Crystal; Space group; Method; λ_dip (reflectance) [nm]; Reflectivity at the dip [%]
Ti2NiIrCu2Ga2; P-4m2; DFT-r2SCAN; 450; 44
orthorhombic YCo₂Al; Pmma; DFT-r2SCAN; 530; 52
hexagonal Ca₃Al₅; P6₃/mmc; DFT-r2SCAN; 660; 54
cubic CuZnGa; F-43m; DFT-r2SCAN; 460; 58
tetragonal Ca₄InBi; P4/mmm; DFT-r2SCAN; 460; 35
tetragonal Y₃ScCu₄; P4/mmm; DFT-r2SCAN; 420; 31
Ba5Rh2Zn5; C2/m; DFT-r2SCAN; 480; 50
Sr4Pt2Au; R-3m; DFT-r2SCAN; 570; 30
monoclinic Y₂Ir₂Ga; C2/c; DFT-r2SCAN; 410; 45
Nb4GaC2As; P-6m2; DFT-r2SCAN; 630; 49
PuSb; P4/mmm; r2SCAN+rVV10; 450; 34
tetragonal Ag₂AuIn; I4/mmm; DFT-r2SCAN; 670; 79
Sr2Ag3ZnGe4; P-4m2; DFT-r2SCAN; 560; 36
CdBiSb; P3m1; r2SCAN+rVV10; 630; 75
tetragonal Sc₃NiAl₂; P4/mmm; DFT-r2SCAN; 440; 47
hexagonal BaMgCu₂; P6₃/mmc; DFT-r2SCAN; 410; 37
orthorhombic BaLa₃Se₄; Cmmm; r2SCAN+rVV10; 460; 6
Sr2SbO2Se2; C2/m; DFT-r2SCAN; 400; 17
tetragonal La₃AuGa₂; P4/mmm; DFT-r2SCAN; 610; 59
hexagonal MgIrAl; P-62m; DFT-r2SCAN; 630; 59
rhombohedral LaScSe₂; R-3m; DFT-r2SCAN; 430; 10
BaMg6Ag2; P4/mmm; DFT-r2SCAN; 610; 76
cubic Fe₂NiAl; F-43m; DFT-r2SCAN; 520; 49
Mg3Ag4Ga2; C2/m; DFT-r2SCAN; 640; 71